Computed values

At the revTPSS level, TaNb3Pd8 (space group C2/m) (remark: doubtful: it includes the strain energy of another functional's geometry) shows an energy of mixing from TaPd2 and NbPd2 in the Immm structure of 0.106 meV/atom.